Crystal; Space group; Method; Remark; Result
lead cadmium niobium oxide Pb₃CdNb₂O₉; Cm; DFT (r2SCAN); -; magnetic moment 0.00 μB per formula unit
thallium palladium titanium oxide TlPd₂TiO₅; P2₁/c; DFT (r2SCAN); -; total magnetic moment per formula unit 0.00 μB
Ba₇Sr₁₆MgFe₁₆N₃₂; P1; DFT (r2SCAN); -; total magnetic moment 0.00 μB per formula unit
Ca₅H₂Si₂O₈; P2₁/c; DFT (r2SCAN); -; magnetic moment per formula unit 0.00 μB
CoNi₂Al intermetallic; R3̄m; DFT (PBEsol); another spin order may be lower; total magnetic moment 2.14 μB per formula unit
Sm(OH)S·H₂O; Cm; vdW-DF-cx; 4f moments left out; total spin moment 0.00 μB/formula unit
Mn₂B₂Sn; Cmmm; DFT (r2SCAN); another spin order may be lower; magnetic moment per formula unit 4.05 μB
iron(II) molybdate; Cmcm; DFT (r2SCAN); other calculations of this phase find no net moment; net magnetic moment per f.u. 4.00 μB
BaSr2O3; P-3m1; DFT (r2SCAN); -; net magnetic moment 0.00 μB per formula unit
cesium lithium oxide CsLiO; Cmce; r2SCAN+rVV10; -; magnetic moment per formula unit 0.00 μB
Ba2CoTaO6; I4/mmm; r2SCAN+U; -; magnetic moment per formula unit 0.00 μB
Th₄TiGe₄MoN₁₄; P1; hybrid DFT (HSE06); -; total magnetic moment 0.00 μB per formula unit